Computed values

amorphous HfO2/AgNi interface
functional: r2SCAN with HSE06 band edges
remark: a learned potential made the glass; doubtful
hole barrier: 3.79 eV

rhombohedral V2PtN (R-3m)
functional: DFT (r2SCAN)
electrons per atom (filled shells, V 3d): 3.7
band centre from the Fermi level (filled shells, V 3d): -2.82 eV
electrons per atom (filled shells, Pt 5d): 8.9
band centre from the Fermi level (filled shells, Pt 5d): -3.89 eV
electrons per atom (filled shells, N 2p): 4.1
band centre from the Fermi level (filled shells, N 2p): -6.78 eV

Zr2BS (P63/mmc)
functional: DFT (r2SCAN)
interband ε2 (3 eV): 11
interband ε2 (5 eV): 8.5

hexagonal Zr3Pt2CuAl3 (P-62m)
functional: DFT (r2SCAN)
colour CIELAB (L*): 81
colour CIELAB (a*): 1
colour CIELAB (b*): 2
colour CIELAB (C*): 2

orthorhombic Zn3In5 (Cmmm)
functional: DFT (r2SCAN)
resistivity times mean free path along worst axis: 8.96 ×10⁻¹⁶ Ω m²

orthorhombic Sr4Cu3Mn2O4Se4 (C222)
functional: DFT (r2SCAN)
nearest neighbours (Mn–O): 2.02 Å
nearest neighbours (Cu–Se): 2.49 Å
nearest neighbours (Sr–O): 2.63 Å

C6H16Al2Cl4N2 (P-1), -1% uniaxial strain along [010]
functional: HSE06+BSE
binding energy of the lowest direct exciton: 1.703 eV
energy of the lowest bright exciton: 5.825 eV
refractive index at 589 nm with excitons: 1.695

tetragonal SrRuP (P4/nmm), -0.8% biaxial strain in the (001) plane
functional: SevenNet-0 (machine-learned potential)
lowest optical phonon at the zone centre (negative if imaginary): 55.43 cm⁻¹